Computed values

Compound & Space group & Method & Bulk modulus B [GPa] \\
\hline
Cu2SiSeS2 & Imm2 & r2SCAN meta-GGA & 82 \\
Sc6Bi5Te & C2/m, monoclinic & DFT (PBEsol) & 66 \\
Cs3AuS2 & R-3c, rhombohedral & r2SCAN+rVV10 & 20 \\
ZrMoN2 & Pnma, orthorhombic & r2SCAN meta-GGA & 292 \\
TiPd2Zn & I4/mmm, tetragonal & r2SCAN meta-GGA & 173 \\
KYbP2O7 & P2_1/c, monoclinic & r2SCAN meta-GGA & 38 \\
In2AsP & P-4m2, tetragonal & r2SCAN meta-GGA & 63 \\
tungsten diarsenide & C2/m, monoclinic & r2SCAN+rVV10 & 165 \\